First-principles data

When n-type carriers in Ge2TeSe (Pmc2_1, no. 26) is calculated with r2SCAN+SOC (remark: The undoped crystal's own electrons and holes change the coefficient by 10 μV/K or more up to 10¹⁹ per cm³ at 600 K and up to 10²⁰ at 900 K, and the second set's often at heavier doping and lower temperature too. Those values, of which some even have their sign reversed, hang on the gap, and on giving electrons and holes the same relaxation time. r2SCAN usually makes a gap too narrow. HSE06 gives these bands a gap of 0.36 eV), the thermoelectric power at 900 K and a carrier density of 1e+18 cm⁻³ is 50 uV/K, the thermoelectric power at 900 K and a carrier density of 1e+20 cm⁻³ is -201 uV/K and the thermoelectric power at 900 K and a carrier density of 1e+21 cm⁻³ is -103 uV/K. When Hf3AlN4 (Pm-3m, no. 221) is calculated with r2SCAN+rVV10, the bulk modulus is 261 GPa. We ran LDA on ZnHgCdSe3 (Imm2, no. 44) and found that its mean atomic volume is 25.7 A^3/atom. We ran r2SCAN on Mn2TaGa (P4/mmm) and found that its magnitude of CQ(Ta) is 1015 MHz, its highest ν_NQR(Ta) is 217 MHz, its gallium electric field gradient (Vzz) is -6.94 ×10²¹ V/m², its asymmetry parameter of the electric field gradient at Ga is 0.00, its magnitude of CQ(Ga) is 28.7 MHz and its highest ν_NQR(Ga) is 14.3 MHz.